DFT results

1. Al2In in P-3m1: DFT (PBEsol) mean density of states in a window of roughly ±0.2 eV centred on EF 0.425 states/eV per atom, mean Fermi speed 13.04 10⁵ m/s
2. GaSnZn in I4mm: r2SCAN meta-GGA perceptual lightness L* 96, CIELAB a* 0.00, yellowness (b*) 0.00, CIELAB chroma C* 1
3. SrIrF6 in R-3: r2SCAN shifted to the HSE06 gap calculated blueshift of the absorption onset from the bandgap 0.09 eV, direct optical absorption onset E_onset at 10 μm⁻¹ 5.72 eV, optical absorption coefficient for vertical transitions at a wavelength of 589 nm 0.00 per μm, ideal solar cell efficiency for a 0.5 μm thick absorber with direct absorption only 4.4 %
4. (010)-oriented ordered CdTe0.75Se0.25 surface in Pmn21: r2SCAN+rVV10 surface formation energy 0.35 J/m²
5. a-Si0.64Al0.21Ta0.15O1.03N0.63: a learned potential mass density 3.686 g/cm3, atomic number density ρ0 77.559 atoms/nm³, coordination number averaged over all cations 4.208
6. full-Heusler MnRu2Sb: SevenNet-l3i5 (machine-learned potential) average volume per atom 15.2 Å³/atom
7. ordered Mg0.2Zn0.8S0.2Se0.8 in R3m, 4.5 GPa: r2SCAN meta-GGA ΔV/V0 -6.017 %
8. Ni2O4Pt in Imma: r2SCAN+U magnetization M 0.00 μB per atom